[r²SCAN] FeNi₂AuN (space group No. 123): convex hull distance ΔE_hull = 0.0 meV/atom, atomization energy per atom = 4.53 eV/atom, density of states at the Fermi level = 0.60 per eV per atom, bare electronic specific heat coefficient γ = 7.05 mJ/(mol K²), mass density = 11.27 g/cm³, heat of formation with spin-orbit effects included = -0.101 eV/atom
[r2SCAN, quasi-harmonic to first order, at constant pressure, with the electrons' part, if any] CdAl2O4 (space group R-3): constant-pressure heat capacity Cp at room temperature computed with the r2SCAN functional = 121.8 J/(mol K); vs experiment: CdAl2O4 (phase not stated): heat capacity 129.97 J/(mol K) (298 K)
[r2SCAN+rVV10] ScHfTe₄ (space group No. 10): convex hull distance ΔE_hull = 45 meV/atom, atomization energy per atom = 4.53 eV/atom, density of states at the Fermi level = 0.34 per eV per atom, bare electronic specific heat coefficient γ = 4.80 mJ/(mol K²), mass density = 6.68 g/cm³, heat of formation with spin-orbit effects included = -1.056 eV/atom
[r²SCAN] PbFCl-type LaSeF: entropy S at T = 298.15 K = 101.40 J/(mol K)